## Sr3Co2CmO8 in Cm, no. 8
HSE06 results
calculated gap of one spin: 3.41 eV